DFT results

According to PET-MAD-S 1.6 (machine-learned potential), tetragonal Ga<sub>2</sub>InP<sub>3</sub> in I-4m2, tetragonal (2 GPa) has a minimum optical phonon frequency ω<sub>min</sub> at the Γ point (imaginary modes negative) of 73.64 1/cm, an average lattice thermal conductivity at 300 K of 51.21 W m⁻¹ K⁻¹, a κ<sub>L</sub> perpendicular to c at 300 K of 58.56 W m⁻¹ K⁻¹ and a directionally averaged lattice thermal conductivity at 300 K without isotope scattering of 53.78 W m⁻¹ K⁻¹.
According to r2SCAN, orthorhombic Pd<sub>4</sub>ZrSc<sub>2</sub>Ge<sub>4</sub> in Immm, orthorhombic has a stiffness coefficient c<sub>44</sub> of 62.6 GPa, a stiffness coefficient c<sub>55</sub> of 55.9 GPa and a stiffness coefficient c<sub>66</sub> of 76.4 GPa.
At the r2SCAN level, tetragonal ordered Sn<sub>0.8</sub>Ge<sub>0.2</sub>Te in I4, tetragonal shows a minimum optical phonon frequency ω<sub>min</sub> at the Γ point (imaginary modes negative) of -32.72 1/cm.
At the r2SCAN level, Au migration by the interstitial mechanism in La2O3 in P-3m1 (hexagonal, charge -1) (remark: In r2SCAN a form with the displaced host atom further from the guest, or the host further rearranged, lies up to 0.2 eV below the lowest compact form) shows an E<sub>m</sub> in the (0 0 1) plane of 0.88 eV and an upper limit on E<sub>mig</sub> for 3D diffusion of 2.00 eV.
According to Eliashberg theory (on r2SCAN's linear response, with PBEsol's spin-orbit correction), cubic Mo<sub>2</sub>Ta in Fd-3m, cubic has a clean-limit coherence length (r2SCAN, with any SOC correction) of 10 nm, an electron–phonon coupling constant times mean square phonon energy (r2SCAN, including any spin–orbit correction) of 419 meV² and an α²F-weighted log-average phonon energy from r2SCAN, including any correction for SOC of 15.9 meV.
At the r2SCAN+U+rVV10 level, MnS2O6F2 in P-3 shows an n-type DOS effective mass of 0.60 mₑ, a CB effective density of states at 300 K of 1.2e+19 cm^-3, an energy offset of the next same-spin conduction band of 0.32 eV, an effective hole mass of 7.2 mₑ, a hole density-of-states effective mass of 11 mₑ and a 300 K effective density of valence-band states N<sub>V</sub> of 8.9e+20 cm^-3.
According to SOGGA11, orthorhombic ordered Mg<sub>0.5</sub>Hg<sub>0.5</sub>S in Pmc2<sub>1</sub>, orthorhombic has a m<sub>e</sub>* of 0.25 mₑ.
At the r2SCAN level, tetragonal SnCaAgNaS<sub>4</sub> in I-4, tetragonal shows a m<sub>e</sub>* of 0.39 mₑ.
According to HSE06, the Pb(4f7/2) photoemission peak of monoclinic Pb<sub>2</sub>O<sub>3</sub> in P2<sub>1</sub>/c, monoclinic has a core-level binding energy referenced to the VBM of 134.72 eV.
According to r2SCAN, GdC6N9 in Cmcm has an electron occupation of the 2p subshell per nitrogen atom of 3.7 and a normalized first moment of the occupied N 2p projected density of states about the VBM of -3.48 eV.
According to r2SCAN+rVV10, rhombohedral Cu<sub>2</sub>TlAsBr<sub>6</sub> in R-3, rhombohedral has a VB1–VB2 splitting of 0.00 eV.
According to r2SCAN, MgAg4Ga3 in C2/m has a modulus of rigidity (G) of 20.4 GPa, an E of 56.4 GPa, a Poisson ratio of 0.38, a ρ<sub>calc</sub> of 7.99 g/cm3, a B of 80.2 GPa and a universal anisotropy index (5G_V/G<sub>R</sub> + K<sub>V</sub>/K<sub>R</sub> − 6) of 1.6.
According to r2SCAN+rVV10, TaOSe in P21/c has a magnitude of the O quadrupole coupling constant of 1.63 MHz, a highest-frequency O NQR line of 0.474 MHz, a Se-site V<sub>zz</sub> of 8.08 ×10²¹ V/m² and an asymmetry parameter η of the Se EFG tensor of 0.27.
According to r2SCAN+SOC, monoclinic ZrCu<sub>2</sub>Te<sub>3</sub> in C2/m, monoclinic (remark: The undoped crystal's own electrons and holes change the coefficient by 10 μV/K or more up to 10¹⁹ per cm³ at 300 K, up to 10²⁰ at 600 K and up to 10²⁰ at 900 K, and the second set's often at heavier doping and lower temperature too. Those values, of which some even have their sign reversed, hang on the overlap, and on giving electrons and holes the same relaxation time. r2SCAN can close a real gap. HSE06 gives these bands a gap of 0.19 eV) has a largest principal value of the undoped σ/τ tensor at 300 K of 8.9 ×10¹⁸ per Ω m s, a largest principal value of the undoped σ/τ tensor at 600 K of 15 ×10¹⁸ per Ω m s, a largest principal value of the undoped σ/τ tensor at 900 K of 21 ×10¹⁸ per Ω m s, an electrical conductivity divided by relaxation time (undoped, second-best conducting axis, 300 K) of 1.7 ×10¹⁸ per Ω m s, an electrical conductivity divided by relaxation time (undoped, second-best conducting axis, 600 K) of 2.9 ×10¹⁸ per Ω m s and an electrical conductivity divided by relaxation time (undoped, second-best conducting axis, 900 K) of 4.5 ×10¹⁸ per Ω m s.
According to r2SCAN, tetragonal Ir<sub>2</sub>Ti<sub>2</sub>La in I4/mmm, tetragonal has an absorption cross section per unit volume of a small sphere in water from 400 to 700 nm of 14 μm²/μm³ and an absorption cross section per unit volume of a small sphere in water from 700 to 1350 nm of 5.2 μm²/μm³.
At the r2SCAN+rVV10 with HSE06 band edges level, GaF<sub>3</sub>(0001)/AlPO<sub>4</sub>(0001) shows a VBM of GaF<sub>3</sub> relative to AlPO<sub>4</sub> of -2.91 eV and a CBM of GaF<sub>3</sub> relative to AlPO<sub>4</sub> of -2.99 eV.
At the r2SCAN level, orthorhombic Ni<sub>3</sub>Er<sub>4</sub>Ge in Pmm2, orthorhombic (remark: 4f moments left out) shows a net magnetic moment μ of 0.00 μB per atom.
According to HSE06, tetragonal AlV<sub>3</sub> in P4/mmm, tetragonal ((100)-plane biaxial strain: -2.4%, cell clamped out of plane) has a minimum optical phonon frequency ω<sub>min</sub> at the Γ point (imaginary modes negative) of 175.5 1/cm.
According to r2SCAN, SrSc4Ni5 in P4/mmm has a dip position in the reflection spectrum of 490 nm and a dip reflectivity R<sub>dip</sub> of 35 %.
At the r2SCAN level, monoclinic Pd<sub>7</sub>Y<sub>3</sub>P<sub>4</sub> in C2/m, monoclinic shows an imaginary dielectric function ε<sub>2</sub> (interband only) at 3 eV of 12 and an imaginary dielectric function ε<sub>2</sub> (interband only) at 5 eV of 7.0.
According to r2SCAN+rVV10 shifted to the HSE06 gap, Rb5PSe4F2 in Amm2 has a refractive index for 589 nm light polarised parallel to the a-axis of 1.89, a refractive index along the b axis at 589 nm of 1.86 and a n<sub>c</sub>(589 nm) of 1.88.
According to HSE06, Al on Zn's site in Cd3ZnTe4 in P-43m has a transition level ε(+1/0) measured from the VBM of 1.70 eV and a transition level ε(+1/0) measured down from the CBM of 0.01 eV.
At the an estimate of Ce³⁺'s light (r2SCAN+U ΔSCF and a learned potential's force constants, scaled to measurement) level, cubic OsSr<sub>2</sub>H<sub>6</sub> in Fm-3m, cubic shows an est. Ce(III) 5d-to-4f transition energy in emission of 3.01 eV.
According to r2SCAN, hexagonal GaTi<sub>5</sub>Ge<sub>3</sub> in P6<sub>3</sub>/mcm, hexagonal has a Ge-site V<sub>zz</sub> of -5.67 ×10²¹ V/m², an asymmetry parameter η of the Ge EFG tensor of 0.88, a magnitude of the Ge quadrupole coupling constant of 26.9 MHz, a highest-frequency Ge NQR line of 4.18 MHz, a Ga-site V<sub>zz</sub> of 2.37 ×10²¹ V/m² and an asymmetry parameter η of the Ga EFG tensor of 0.00.